Simulation summary

PET-OMat-S (machine-learned potential) run on hexagonal LaZnAl (P6_3mc, #186) finished: cell volume V = 144.0 Å³, number of atoms in the cell = 6, volume per atom = 24.00 Å³
r²SCAN run on Y8AsPS4 (Amm2) finished: cell volume V = 650.4 Å³, number of formula units Z = 2
r2SCAN+rVV10 run on CaMgTl2I6 (Pm) finished: cell volume V (10 atoms) = 388.5 Å³
r²SCAN run on CaNiIr (Imma) finished: cell volume V = 196.3 Å³, number of atoms in the cell = 12
RPBE run on monoclinic Na7Co2O6 (C2/c, #15) finished: cell volume V (60 atoms) = 931.2 Å³
GGA-PBE run on Na2BeH4 (Fddd) finished: cell volume V = 636.2 Å³, number of formula units Z = 8
rVV10 run on monoclinic ZrICl (C2/m, #12) finished: cell volume V (Z = 4) = 329.1 Å³
r²SCAN run on double perovskite Ba2MgWO6 (Fm-3m) finished: cell volume V (40 atoms) = 533.2 Å³
r²SCAN run on orthorhombic yttrium(III) telluride (Fddd, #70) finished: cell volume V (Z = 16) = 2833 Å³, volume per atom = 35.41 Å³
GGA-PBE run on trigonal HfZrSnS6 (P3m1, #156) finished: cell volume V = 196.4 Å³, number of atoms in the cell = 9, volume per atom = 21.83 Å³
HSE run on Ca2MoO4 (Pbam) finished: cell volume V (14 atoms) = 177.0 Å³
GGA-PBE run on cubic Ho3Au3Bi4 (I-43d, #220) finished: cell volume V (Z = 4) = 1042 Å³
MACE-MPA-0 (machine-learned potential) run on tetragonal Ag3SbTe4 (I-42m, #121) finished: cell volume V = 546.8 Å³, number of formula units Z = 2
GGA-PBEsol run on monoclinic MnHgF2 (C2/m, #12) finished: cell volume V (8 atoms) = 149.7 Å³
r²SCAN run on tetragonal Th2Fe2In (I4/mmm, #139) finished: cell volume V = 234.4 Å³, number of formula units Z = 2
HSE run on triclinic Yb2Hf3O8 (P-1, #2) finished: cell volume V (Z = 2) = 350.5 Å³, volume per atom = 13.48 Å³